Calculations on Ra2AcSbO6 [R-3] with r²SCANh yield a net moment per formula unit of 0.00 μB.

With r2SCAN, we obtain for Rb2TlSn3F9 [Pm] a net moment per formula unit of 0.00 μB.

With r2SCAN, we obtain for AgV2F7 [C2/c] (remark: another spin order may be lower) a net moment per formula unit of 4.0 μB.

With r2SCAN, we obtain for Pa2OsAl3 [P63/mmc] a net moment per formula unit of 0.80 μB.

Calculations on Bi3PdO7 [C2221] with r2SCAN yield a net moment per formula unit of 0.00 μB.

With r2SCAN, we obtain for YbCuBi [P63mc] a net moment per formula unit of 0.00 μB.

With r2SCAN, we obtain for Mn2Co5SiB2 [P4/mbm] a net moment per formula unit of 9.66 μB.

With HSE06, we obtain for ErIr2Si2 [I4/mmm] (remark: other calculations of this phase find no net moment) a net moment per formula unit of 2.99 μB.

Calculations on ScNbO4 [I41md] with HSE06 yield a net moment per formula unit of 0.00 μB.

With r²SCAN0, we obtain for Li2Ca2NdYF12 [C2] (remark: 4f moments left out) a net moment per formula unit of 0.00 μB.

With r²SCAN+U, we obtain for Li6MnO4 [P-42m] a net moment per formula unit of 0.00 μB.

With PBEsol, we obtain for AuCdSn [F-43m] a net moment per formula unit of 0.00 μB.

With HSE06, we obtain for MoVPt2Se8 [P2] (remark: doubtful; another spin order may be lower) a net moment per formula unit of 0.98 μB.

With HSE06, we obtain for RaBi2O6 [P-31m] a net moment per formula unit of 0.00 μB.

With r2SCAN, we obtain for Cu2GaAlS4 [P-42c] a net moment per formula unit of 0.00 μB.

With HSE06, we obtain for AmAs [R-3m] (remark: not the ground state) a net moment per formula unit of 0.00 μB.